At the r2SCAN+rVV10 level, F-43m CdS(110) on Ama2 Sr2SnS4(010) shows a W_sep of 0.777 J/m^2, a shortest interatomic distance across the interface of 2.54 Å and an interfacial dipole of 1.09 eV. According to r2SCAN+rVV10, NiAl(110) on a NbC(001) (rock salt structure) substrate has a W_sep of 2.18 J/m^2, an interfacial work of adhesion (bounded above by 2γ of the metal) of 2.18 J/m^2, a wetting angle θ of 84.8 deg and a metal–substrate distance of 1.94 Å. At the r2SCAN+rVV10 level, a film of rhombohedral NiCl2(0001) on hexagonal MoTe2(0001) shows a W_sep of 0.291 J/m^2, a shortest interatomic distance across the interface of 3.93 Å and an interfacial dipole of 0.348 eV. According to r2SCAN+rVV10, a film of tetragonal Sn(100) on fluorite CaF2(111) (remark: this method failed a lab check: work of separation) has a W_sep of 0.289 J/m^2. According to r2SCAN+rVV10, Pm-3n Cr3Si(111) on R-3 CaSnO3(0001) (remark: this method failed a lab check: work of separation) has a W_sep of 1.57 J/m^2. At the r2SCAN+rVV10 level, a film of rhombohedral Ba3As2O8(01-12) on cubic ZnSe(110) shows a W_sep of 0.84 J/m^2, a shortest interatomic distance across the interface of 2.03 Å and an interfacial dipole of -2.13 eV. According to r2SCAN+rVV10, a film of cubic FeCo(110) on cubic ZnSe(110) (remark: this method failed a lab check: work of separation) has a W_sep of 1.77 J/m^2. At the r2SCAN+rVV10 level, a film of tetragonal AgAuF4(100) on orthorhombic Ta3N5(110) shows a W_sep of 1.04 J/m^2, a shortest interatomic distance across the interface of 1.96 Å and an interfacial dipole of 1.20 eV. At the r2SCAN+rVV10 level, Cmcm Y3Ge4(001) on Fm-3m Mg2Ge(111) (remark: this method failed a lab check: work of separation) shows a W_sep of 1.23 J/m^2. According to r2SCAN+rVV10, a film of cubic LuPd(100) on hexagonal CaTa4O11(11-22) (remark: this method failed a lab check: work of separation) has a W_sep of 2.47 J/m^2. According to r2SCAN+rVV10, Ni(001) on MgAl2O4(001) (spinel structure) (remark: this method failed a lab check: a work of adhesion's change between two substrates) has a W_sep of 1.16 J/m^2, an interfacial work of adhesion (bounded above by 2γ of the metal) of 1.16 J/m^2 and a wetting angle θ of 127 deg. At the r2SCAN+rVV10 level, R-3m Sr3V2O8(0001) on F-43m AlAs(110) shows a W_sep of 0.724 J/m^2, a shortest interatomic distance across the interface of 1.80 Å and an interfacial dipole of -2.94 eV. At the r2SCAN+rVV10 level, a film of rhombohedral HgIn(01-12) on fcc Au(111) shows a W_sep of 1.78 J/m^2, a shortest interatomic distance across the interface of 2.84 Å and a contact potential difference (CPD) of -1.29 eV. At the r2SCAN+rVV10 level, a film of hexagonal VP(10-10) on hexagonal Ru(10-10) shows a W_sep of 4.30 J/m^2, a shortest interatomic distance across the interface of 2.21 Å and a contact potential difference (CPD) of 0.01 eV. At the r2SCAN+rVV10 level, I4/mmm Ca4P2O(001) on Pnma Cd2GeAs4(001) shows a W_sep of 0.67 J/m^2, a shortest interatomic distance across the interface of 2.34 Å and an interfacial dipole of -1.25 eV. At the r2SCAN+rVV10 level, a film of orthorhombic NiGe(101) on cubic TiN(100) shows a W_sep of 1.90 J/m^2, a shortest interatomic distance across the interface of 1.96 Å and a contact potential difference (CPD) of 1.91 eV.